Calculated properties

1. La4AsS3 (I4/mmm), (001) slab, outermost layer La2S2, subsurface La2AsS: r2SCAN+rVV10 vacuum work function 2.02 eV
2. yttrium disulfide (P4/nmm), (110) slab: r2SCAN+rVV10 vacuum work function 4.06 eV
3. InLi2Te2 (P-3m1), (01-12) slab: r2SCAN vacuum work function 4.53 eV
4. Ta3TiLiN5 (C2/m), (150) slab: r2SCAN vacuum work function 3.69 eV
5. TiVSb4 (P2/m), (20-1) surface: r2SCAN vacuum work function 4.88 eV
6. Ni2Co (P-3m1), (0001) slab: r2SCAN vacuum work function 4.77 eV
7. Cu4Se5S (Pmmn), (101) slab: r2SCAN vacuum work function 5.46 eV
8. CoMnTiGe (F-43m), (110) slab, film thickness 4.1 Å: PBEsol+SOC (remark: doubtful) vacuum work function 4.30 eV
9. AlV2O4 (Fd-3m), (312) surface: r2SCAN vacuum work function 3.51 eV
10. Al3Os2 (I4/mmm), (001) slab, outermost layer Al, subsurface Os: r2SCAN vacuum work function 3.22 eV
11. AgCuZnGeTe4 (I-4), (001) surface, ending in AgCu over 2 Te: r2SCAN+rVV10 vacuum work function 4.67 eV
12. In4AuRh (P4/mmm), (100) slab, outermost layer a half layer of AuIn2, subsurface RhIn2: r2SCAN vacuum work function 4.17 eV
13. TlBi2 (P6/mmm), (0001) surface, ending in 2 Bi over Tl: r2SCAN+rVV10 vacuum work function 3.92 eV
14. CoMnP (Pnma), (210) slab, outermost layer P, subsurface Mn: r2SCAN vacuum work function 4.52 eV
15. UNI (P4/nmm), sheet, 2 layers: rVV10+SOC (remark: doubtful) vacuum work function 4.36 eV
16. Mg3RhPd2 (P4/mmm), (110) surface, ending in Mg3RhPd2 over Mg3RhPd2: r2SCAN vacuum work function 4.19 eV
17. Al8Mo2Nb, (100) film, with a thickness of about 14 Å, orientation given in the ordered crystal's own axes: HSE06 vacuum work function 3.74 eV
18. Os4TaTi5 (R-3m), (01-18) slab: r2SCAN vacuum work function 3.71 eV
19. Ni2CaO4 (Cmcm), (130) slab: r2SCAN vacuum work function 4.19 eV
20. Hf6NiSn2 (P-62m), (10-10) surface, no spin: r2SCAN vacuum work function 4.15 eV
21. RuSi4P4 (P1), (101) slab, outermost layer a half layer of P, subsurface Si: r2SCAN vacuum work function 4.54 eV
22. VGa2O4 (Imma), (001) slab, outermost layer Ga, subsurface Ga2O4: r2SCAN vacuum work function 3.59 eV
23. SnNi9Hf2 (P-3m1), (10-11) slab, nonmagnetic calculation: PBEsol vacuum work function 4.27 eV
24. Os3Mo (P63/mmc), (20-21) slab: r2SCAN vacuum work function 5.04 eV